Simulation summary

[r2SCAN] Zr3Rh2PdZn3 in P-62m: transition temperature Tc calculated with μ* set to 0.10 = 4.6 K, transition temperature Tc calculated with μ* set to 0.16 = 2.4 K
[HSE06] HfZrW2Si2 in Fmm2: mean atomic volume = 16 Å3/atom